Compound, Space group, Case, Theory, Result
AgAl, No. 129, -, r2SCAN, bare conduction-electron plasma energy E_p 7.27 eV; lowest bare plasma energy over all polarisations 6.28 eV; lowest-energy plasmon 11.95 eV; quasi-static Q_LSPR (−ε_1/ε_2) at 633 nm 0.71; α_s (opaque sample) 27 %; light transmittance τ_v of a 10 nm layer 20 %
GaAs, -, "Mn migration by the interstitial mechanism, zinc-blende, charge +2, unpaired electrons: 5", HSE06, migration energy for three-dimensional diffusion 0.77 eV
BaCoGe, No. 67, -, r2SCAN+rVV10, absolute value of eQV_zz/h at the cobalt nucleus 12.7 MHz; highest-frequency Co NQR line 2.65 MHz; zz component of the Ge electric-field-gradient tensor in its principal axis system 4.54 ×10²¹ V/m²; quadrupole asymmetry parameter for germanium 0.32; absolute value of eQV_zz/h at the germanium nucleus 21.5 MHz; highest-frequency Ge NQR line 3.56 MHz
KMnCrCl6, P-31c, -, r2SCAN+U+rVV10, ΔE_hull 18 meV atom⁻¹; density 2.53 g/cm^3
C4H5ClN2O4, No. 14, under an applied pressure of 1.5 GPa, revPBE0, computed band gap E_g 5.56 eV
Na3MnSb2Se6, No. 12, -, HSE06, computed band gap E_g 0.00 eV
Ba2Zn2O2TeSe, P3m1, -, r2SCAN, mass-specific isochoric heat capacity at 298 K 0.285 kJ/(kg K)
cubic double perovskite Sr2CrNbO6, -, "(100) slab, top layer Sr2O2, then CrNbO4, from the bulk band edges", r2SCAN+U, VBM depth below vacuum 3.34 eV